Simulation summary

When alpha-CuInSe2 is calculated with PBEsol (remark: doubtful), the c-axis lattice thermal conductivity at room temperature is 7.552 W m-1 K-1. As measured, it has a thermal conductivity of 0.09 W/(cm K) (chalcopyrite).